DFT results

ScRuNiSi2 (I-4m2)
functional: DFT (r2SCAN)
volume of the conventional unit cell (Z = 2): 146.1 Å³
volume per atom: 14.61 Å³

Li2SiSSe2 (#36)
functional: PBEsol+D3
volume of the conventional unit cell: 503.9 Å³
number of formula units Z: 4

PbHfO3 (R3c)
functional: r2SCAN+rVV10
volume of the conventional unit cell (hexagonal axes): 420.6 Å³
number of formula units Z: 6

TiNb2Co2NiSi3 (#62)
functional: DFT (r2SCAN)
volume of the conventional unit cell: 472.0 Å³
number of atoms in the cell: 36

LaLuAl2O6 (#155)
functional: SCAN
volume of the conventional unit cell (hexagonal axes, 30 atoms): 311.3 Å³

TbNi9In2 (#127)
functional: DFT (r2SCAN)
volume of the conventional unit cell: 321.1 Å³
number of atoms in the cell: 24

BaCeTi2O6 (P4/mmm)
functional: DFT (PBE)
volume of the conventional unit cell (Z = 1): 125.9 Å³

C2H4P4 (Cc)
functional: rVV10
volume of the conventional unit cell: 647.1 Å³
number of atoms in the cell: 40
volume per atom: 16.18 Å³

BiPSe4 (#8)
functional: PET-OMat-S (machine-learned potential)
volume of the conventional unit cell (Z = 2): 425.3 Å³

KBa5Bi6O18 (P3)
functional: DFT (r2SCAN)
volume of the conventional unit cell: 488.7 Å³
number of atoms in the cell: 30

BaCaF (#129)
functional: r2SCAN+rVV10
volume of the conventional unit cell (Z = 2): 206.0 Å³

SrCuSi2O6 (#2)
functional: r2SCAN+rVV10
volume of the conventional unit cell (Z = 2): 266.4 Å³
volume per atom: 13.32 Å³